Crystal, Symmetry, Functional, Drude plasma frequency [eV], rms band velocity at the Fermi level [×10⁵ m/s], ρ0 × λ [×10⁻¹⁶ Ω m²], Lowest Drude plasma frequency [eV], Maximum Drude plasma frequency [eV], Electrical resistivity times electron mean free path (ρ·λ) for transport along the best axis [×10⁻¹⁶ Ω m²]
BaAg₈Zn₄, I4/mmm, r2SCAN, 5.55, 7.49, 12.8, 5.32, 5.66, 12.6